Calculations on Ti3NbV8 (R3m) with r2SCAN meta-GGA yield a net magnetic moment per formula unit of 3.19 μB. Calculations on CrMnCsF₆ (F4̄3m) with DFT (PBE) yield a net magnetic moment per formula unit of 8.00 μB. Calculations on Bi₄O₄Se₃ (Amm2) with r2SCAN meta-GGA yield a net magnetic moment per formula unit of 0.00 μB. With r2SCAN meta-GGA, we obtain for Pt8Co2ZnHg (I4/mmm) (remark: another spin order may be lower) a net magnetic moment per formula unit of 5.71 μB. Calculations on AuNi₆Pt (P4/mmm) with DFT-LDA (remark: another spin order may be lower) yield a net magnetic moment per formula unit of 3.84 μB. With DFT (PBE), we obtain for Co₄WTi (F4̄3m) a net magnetic moment per formula unit of 1.42 μB. With rev-vdW-DF2, we obtain for WCl₄ (C2/m) a net magnetic moment per formula unit of 0.00 μB. Calculations on CoIrNi4Cu2 (I4/mmm) with DFT (PBEsol) (remark: another spin order may be lower) yield a net magnetic moment per formula unit of 4.00 μB. Calculations on CrInMnI₆ (P3̄1c) with r2SCAN+U+rVV10 yield a net magnetic moment per formula unit of 0.00 μB. With r2SCAN meta-GGA, we obtain for VBe2 (Fd-3m) (remark: the magnetic order is undecided) a net magnetic moment per formula unit of 0.00 μB. With r2SCAN meta-GGA, we obtain for Mo₂EuNaO₈ (I4̄) a net magnetic moment per formula unit of 6.0 μB. Calculations on Be₂Rb₂Si₂O₇ (Pnn2) with r2SCAN meta-GGA yield a net magnetic moment per formula unit of 0.00 μB. With DFT (PBEsol), we obtain for Mn2AlZn (P4/mmm) (remark: other calculations of this phase find no net moment) a net magnetic moment per formula unit of 4.58 μB. With r2SCAN+U, we obtain for CoMnBO5 (P21/c) a net magnetic moment per formula unit of 0.00 μB. With r2SCAN meta-GGA, we obtain for B2 AlCo a net magnetic moment per formula unit of 0.00 μB. Calculations on In₅Ti₂C (P3̄m1) with r2SCAN meta-GGA yield a net magnetic moment per formula unit of 0.00 μB. Calculations on Mg2ZnP2 (P3m1) with LAK yield a net magnetic moment per formula unit of 0.00 μB. With HSE03, we obtain for SbFeO₃ (R3c) a net magnetic moment per formula unit of 0.00 μB. Calculations on TaZrVO₆ (P4₂nm) with HSE06 hybrid DFT (remark: other calculations of this phase find no net moment) yield a net magnetic moment per formula unit of 2.00 μB. With r2SCAN+U, we obtain for MoK₂CsF₆ (F4̄3m) a net magnetic moment per formula unit of 3.0 μB. With r2SCAN+rVV10, we obtain for Ir₂BaP₂ (I4/mmm) a net magnetic moment per formula unit of 0.00 μB. Calculations on SnMn₂S₄ (P2/m) with r2SCAN meta-GGA yield a net magnetic moment per formula unit of 8.18 μB. Calculations on AsPS₃ (P2₁/c) with HSE06+D3 yield a net magnetic moment per formula unit of 0.00 μB. Calculations on NbMgO₃ (R32) with r2SCAN meta-GGA yield a net magnetic moment per formula unit of 0.00 μB. Calculations on Fe₃Se₄ (Fd3̄m) with HSE12 (remark: not the ground state) yield a net magnetic moment per formula unit of 8.00 μB. Calculations on MgCa₅O₆ (P3̄m1) with r2SCAN meta-GGA yield a net magnetic moment per formula unit of 0.00 μB. With r2SCAN meta-GGA, we obtain for ThY₂CsAs₂Te₂ (R3̄m) a net magnetic moment per formula unit of 0.00 μB. With r2SCAN+rVV10, we obtain for La3H7 (P-3m1) a net magnetic moment per formula unit of 0.00 μB. Calculations on Ni₂MnPt₆Fe₃ (C2/m) with MS0 (remark: not the ground state) yield a net magnetic moment per formula unit of 17.71 μB. With DFT (PBEsol), we obtain for SrFe2ZrO6 (R32) a net magnetic moment per formula unit of 0.00 μB. Calculations on CoBa₂P₃ (P2₁/c) with DFT (PBE) yield a net magnetic moment per formula unit of 0.00 μB. With r2SCANh, we obtain for CsLiTeO3 (R3m) a net magnetic moment per formula unit of 0.00 μB.